Calculated properties

r²SCAN gives BaZnC2N4 (space group #61) a field gradient Vzz (Ba) of -7.31 ×10²¹ V/m², a field gradient's asymmetry (Ba) of 0.41, a quadrupole coupling size (Ba) of 41.7 MHz, a highest NQR line (Ba) of 21.4 MHz, a field gradient Vzz (Zn) of -0.97 ×10²¹ V/m² and a field gradient's asymmetry (Zn) of 0.96.